Calculated properties

Compound  Symmetry  Functional  Result
tetragonal Ba2MgPt2Cu  P-4m2, tetragonal  PBEsol  volume of the conventional unit cell 144.2 Å³; number of atoms in the cell 6
orthorhombic diphosphorus trisulfide (P2S3)  Pnma, orthorhombic  rev-vdW-DF2  unit cell volume (Z = 4) 399.9 Å³
hexagonal CaVCo3B  P6/mmm, hexagonal  PBE  conventional cell volume 152.3 Å³; number of formula units Z 2
tetragonal Zr2PdAl2  P4/mbm, tetragonal  PBEsol  unit-cell volume (10 atoms) 180.8 Å³; volume per atom 18.08 Å³
ordered Hf0.5Zr0.5O2  P2_1/c, monoclinic  PBEsol  conventional cell volume (12 atoms) 150.4 Å³
K3Ni6Ge2P4  Cm  PBEsol  unit cell volume (Z = 2) 575.7 Å³
CdHg4ZnSe6  Cm  Stillinger-Weber (force field)  volume of the unit cell (Z = 2) 650.6 Å³; volume per atom 27.11 Å³
monoclinic ScBiO3  Cc, monoclinic  PBEsol  unit cell volume (Z = 8) 540.3 Å³
AgCdHgAlS4  Ama2  PET-OMat-S (machine-learned potential)  unit-cell volume (32 atoms) 776.0 Å³; volume per atom 24.25 Å³
tetragonal Th2Ru2In  P4/mbm, tetragonal  PBE  unit-cell volume (10 atoms) 226.7 Å³
orthorhombic Na2MnCr2O6  Cmcm, orthorhombic  r2SCAN+U  unit cell volume (Z = 4) 481.4 Å³; volume per atom 10.94 Å³
CaY2Si2S8  Cc  r²SCAN  volume of the unit cell 1165 Å³; number of atoms in the cell 52